{"compound": "Fr3LuF6", "space_group": "I4/m", "method": "BEEF-vdW", "conventional cell volume (Z = 2) [Å³]": 531.4, "volume per atom [Å³]": 26.57}
{"compound": "rock salt InP", "space_group": "Fm-3m, #225", "method": "GFN1-xTB (tight binding)", "unit cell volume (Z = 4) [Å³]": 160.8}
{"compound": "RbSbRu2O6", "space_group": "P4/mmm", "method": "SevenNet-l3i5 (machine-learned potential)", "cell volume [Å³]": 126.1, "number of atoms in the cell": 10}
{"compound": "MnFe3C4", "space_group": "Pmm2, #25", "method": "PBEsol", "cell volume (8 atoms) [Å³]": 60.12}
{"compound": "Si2GeP4", "space_group": "P21/m, #11", "method": "PET-OMAD-S (machine-learned potential)", "volume of the unit cell (14 atoms) [Å³]": 303.6, "volume per atom [Å³]": 21.69}
{"compound": "InBP2", "space_group": "C2/m", "method": "PBEsol", "cell volume [Å³]": 266.8, "number of formula units Z": 4, "volume per atom [Å³]": 16.67}
{"compound": "BiAlO3", "space_group": "Amm2, #38", "method": "SevenNet-l3i5+D3(BJ) (machine-learned potential)", "cell volume (Z = 2) [Å³]": 110.7}
{"compound": "BiIn2ScTe6", "space_group": "Cm, #8", "method": "r²SCAN+D3(BJ)", "unit cell volume (20 atoms) [Å³]": 647.3}
{"compound": "Ti2MnPt", "space_group": "P4/mmm, #123", "method": "r2SCAN", "unit cell volume (Z = 1) [Å³]": 57.08}
{"compound": "AlTi2C", "space_group": "Cmmm, #65", "method": "PBEsol", "volume of the unit cell (8 atoms) [Å³]": 110.3}
{"compound": "HfTaAlC", "space_group": "P-6m2", "method": "r²SCAN+rVV10", "unit-cell volume (8 atoms) [Å³]": 121.2}
{"compound": "Mg4Pd3AuAl2", "space_group": "C2, #5", "method": "EAM (force field)", "remark": "doubtful: it relaxed to a cell whose proportions differ from the given one's by over 8%", "cell volume V [Å³]": 389.0, "number of atoms in the cell": 20, "volume per atom [Å³]": 19.45}
{"compound": "Sn2Ge3S5", "space_group": "C2/m", "method": "PET-OMat-S (machine-learned potential)", "unit cell volume [Å³]": 444.3, "number of atoms in the cell": 20, "volume per atom [Å³]": 22.21}
{"compound": "ZrWN", "space_group": "Imma, #74", "method": "HSE06", "cell volume V (12 atoms) [Å³]": 160.4}
{"compound": "SrZr(PO4)2", "space_group": "P-1, #2", "method": "r2SCAN", "cell volume (Z = 2) [Å³]": 313.2}
{"compound": "K", "space_group": "Im-3m", "method": "LDA", "unit-cell volume [Å³]": 116.9, "number of atoms in the cell": 2, "volume per atom [Å³]": 58.43}